First-principles data

1. AuHf4Ir (space group P4/mmm), under uniaxial strain of +3% in the [001] direction: DFT (PBEsol) (remark: without LO-TO splitting) highest Γ-point phonon frequency 174 cm⁻¹
2. CoFe3 (space group P2/m): BEEF-vdW (remark: without LO-TO splitting) highest Γ-point phonon frequency 304 cm⁻¹
3. CaCrO5P (space group C2/c): r2SCAN+U (remark: without LO-TO splitting) highest Γ-point phonon frequency 1062 cm⁻¹
4. Cu2S4TiZn (space group I-42m): DFT (PBEsol) (remark: without LO-TO splitting) highest Γ-point phonon frequency 411 cm⁻¹
5. AlGa5InP7 (space group R3m), using the InGa5AlAs7 cell parameters: DFT (PBEsol) (remark: without LO-TO splitting) highest Γ-point phonon frequency 394 cm⁻¹
6. O3PbSr (space group Pm-3m): MACE-MPA-0 (machine-learned potential) (remark: without LO-TO splitting) highest Γ-point phonon frequency 609 cm⁻¹
7. MoS4W (space group P-6m2), under uniaxial strain of -2% in the [11-20] direction: GFN1-xTB (tight binding) (remark: doubtful: it relaxed to a cell whose proportions differ from the given one's by over 8%; without LO-TO splitting) highest Γ-point phonon frequency 450 cm⁻¹
8. MnO6SeSr2 (space group I4/m): r2SCAN meta-GGA (remark: not the ground state; without LO-TO splitting) highest Γ-point phonon frequency 598 cm⁻¹
9. Ba2BiCoO5 (space group Cmc2_1): r2SCAN+U (remark: has imaginary modes; without LO-TO splitting) highest Γ-point phonon frequency 640 cm⁻¹
10. CaGaIrLa (space group Amm2): PET-MAD-S 1.6 (machine-learned potential) (remark: without LO-TO splitting) highest Γ-point phonon frequency 193 cm⁻¹
11. Ac4N2O3 (space group C2/m): r2SCAN meta-GGA (remark: without LO-TO splitting) highest Γ-point phonon frequency 542 cm⁻¹
12. HfO3Sr (space group Cmcm), (010) in-plane biaxial strain of +1.5%: r2SCAN meta-GGA (remark: without LO-TO splitting) highest Γ-point phonon frequency 810 cm⁻¹